| Compound | Space group | Method | Sommerfeld parameter γ [mJ/(mol K²)] |
|---|---|---|---|
| tantalum niobium carbide (TaNbC2) | Pmmn, no. 59 | PBEsol+DMFT | 2.980 |
| titanium zinc oxide (Ti3Zn2O) | P4132, no. 213 | PBEsol+DMFT | 21.378 |